Formula & Space group & Functional & Δa/a (%) per 1% ΔV/V & Percent c-axis strain at 1% volumetric strain \\
\hline
WNiP$_{2}$ & P6$_{3}$/mmc, No. 194 & r2SCAN meta-GGA & 0.36 & 0.29 \\